Computed values

Task: estimate the MACE-MPA-0 (machine-learned potential) result for NbLaCa2O6 (C2/m).
Answer: bulk elastic modulus 123 GPa

Q: What does r2SCAN meta-GGA give for CaScPt (P4/nmm)?
A: The bulk elastic modulus is 59 GPa.

Q: What does r2SCAN meta-GGA give for MgTiCu4 (P4/mmm)?
A: The bulk elastic modulus is 115 GPa.

Task: estimate the r2SCAN+rVV10 result for CdBi2Se4 (R-3m).
Answer: bulk elastic modulus 38 GPa

Q: What does r2SCAN0 give for CsCl-type NH4Cl (P-43m)?
A: The bulk elastic modulus is 26 GPa.
Experiment gives NH4Cl (solid, Pm-3m) a bulk modulus of 18.2 GPa (single crystal, 300 K, from single-crystal elastic constants, cubic).

Q: What does r2SCAN meta-GGA give for ScK3Si2O7 (P63/mmc)?
A: The bulk elastic modulus is 102 GPa.

Task: estimate the r2SCAN meta-GGA result for Ga9Co3Sm2 (Cmcm).
Answer: bulk elastic modulus 119 GPa

Q: What does r2SCAN meta-GGA give for PdCu4Zn4 (I4/mmm)?
A: The bulk elastic modulus is 141 GPa.